Calculated properties

cubic NaCl (100) on top of rhombohedral NaErS2 (10-14) was studied in r2SCAN+rVV10, where its work of separation W_sep equals 0.776 J/m^2, its shortest nearest-neighbor distance across the interface equals 2.75 Å and its interface dipole equals -0.789 eV.